First-principles data

## BeGaAlTe4 in I-4, -0.8% biaxial strain in the (001) plane
r2SCAN results
lowest optical phonon at the zone centre (negative if imaginary): 72.41 cm⁻¹

## CsKPdH4 in I-4m2
r²SCAN shifted to the HSE06 gap results
refractive index at long wavelengths: 1.72
electronic permittivity: 2.95
refractive index at 589 nm: 1.77
birefringence at long wavelengths: 0.037
birefringence at 589 nm: 0.026
Abbe number: 17

## LaYGeS in R3m
r²SCAN+rVV10 results
calculated band gap: 0.00 eV

## Mn$_{4}$Ni$_{4}$GeSi$_{3}$ in Pm
r2SCAN results
bulk modulus: 146 GPa

## 1T-HfSe$_{2}$
HSE06+SOC results
undoped Seebeck coefficient (600 K): 13 μV/K
undoped Seebeck coefficient (900 K): -26 μV/K

## NiVO4 in C2/m, at 600 K
r²SCAN+U results
lattice thermal conductivity (a): 5.7 W/(m K)
lattice thermal conductivity (b): 6.1 W/(m K)
lattice thermal conductivity (c): 3.2 W/(m K)

## Y$_{6}$SnTe$_{3}$Se$_{2}$ in C2/m
r²SCAN+rVV10 results
wavelength (dip in reflectance): 700 nm
reflectance (dip in reflectance): 25 %

## NaAl$_{11}$O$_{17}$ in R3m
r2SCAN results
mean Bader charge (Na): 0.92 e
mean Bader charge (Al): 2.58 e
mean Bader charge (O): -1.72 e